Calculated properties

Pd3Mn (I4/mmm) | r2SCAN | interband ε_2 averaged over 800–2500 nm: 40
TiCo3Ir2Al2 (P-4m2) | r2SCAN | interband ε_2 averaged over 800–2500 nm: 19
Sc2IrPt3Si4 (P-4m2) | r2SCAN | interband ε_2 averaged over 800–2500 nm: 17
RuZrB4 (Cmmm) | r2SCAN | interband ε_2 averaged over 800–2500 nm: 29
NbHf3C2As2 (P3m1) | r2SCAN | interband ε_2 averaged over 800–2500 nm: 25
La6Pd5Pt (Immm) | r2SCAN | interband ε_2 averaged over 800–2500 nm: 6.9
Zn2RuSc3 (Cmmm) | r2SCAN | interband ε_2 averaged over 800–2500 nm: 24
Pt4RhTa (C2/m) | r2SCAN | interband ε_2 averaged over 800–2500 nm: 62
IrMn5 (Cmmm) | r2SCAN | interband ε_2 averaged over 800–2500 nm: 27
YSc2Se4 (Cmcm) | r2SCAN | interband ε_2 averaged over 800–2500 nm: 7.4
Sc3As2Te (I4/mmm) | r2SCAN | interband ε_2 averaged over 800–2500 nm: 4.3
ZnCu4Pt3 (Immm) | r2SCAN | interband ε_2 averaged over 800–2500 nm: 42
Sn3ZnNa2 (Cm) | r2SCAN | interband ε_2 averaged over 800–2500 nm: 22
AuNiHf4P2 (Pm) | r2SCAN | interband ε_2 averaged over 800–2500 nm: 31
Ga5IrSc3 (Amm2) | r2SCAN | interband ε_2 averaged over 800–2500 nm: 28
Zn6RhCa2 (P-3m1) | r2SCAN | interband ε_2 averaged over 800–2500 nm: 52
ZnCu4Pt5 (P4/mmm) | r2SCAN | interband ε_2 averaged over 800–2500 nm: 31
Rh3LaGe2 (P6/mmm) | r2SCAN | interband ε_2 averaged over 800–2500 nm: 30
Sr6BiO8 (Fm-3m) | r2SCAN | interband ε_2 averaged over 800–2500 nm: 0.00
Zn5AuSc6 (Cmmm) | r2SCAN | interband ε_2 averaged over 800–2500 nm: 20
Ga2Ir4FeMn (P4/mmm) | r2SCAN | interband ε_2 averaged over 800–2500 nm: 17
InRu6Ti5 (Immm) | r2SCAN | interband ε_2 averaged over 800–2500 nm: 19
ZnIrTi (Cmcm) | r2SCAN | interband ε_2 averaged over 800–2500 nm: 22
Ir2GeSi (P21/m) | r2SCAN | interband ε_2 averaged over 800–2500 nm: 12